## rhombohedral Mn<sub>3</sub>C<sub>2</sub> in R-3c
DFT (r2SCAN) results
largest local moment: 2.22 μ_B
volume magnetization μ<sub>0M</sub>: 1.65 T
abs((N_↑ − N_↓)/(N_↑ + N_↓)) at E<sub>F</sub>: 28 %
energy gain of the FM state over the most stable alternative spin configuration: 78 meV per magnetic atom